First-principles data

Within GW (G₀W₀@r2SCAN), YCuSe2 in P2/m is found to have a calculated minimum vertical band gap of 1.789 eV.

Within EV93, Cs2SiS3 in C2/m (uniaxial ε_[100] = +3%, ε_⊥ = 0) is found to have a calculated minimum vertical band gap of 3.369 eV.

Within DD-r2SCANH, MgZn2S3 in P3m1 is found to have a calculated minimum vertical band gap of 4.172 eV.

Ba3ZnP2O in P4/mmm (at 4.5 GPa) was studied in HSE, where its calculated minimum vertical band gap equals 1.023 eV and its directionally averaged hole effective mass (harmonic mean) equals 0.328 m_e.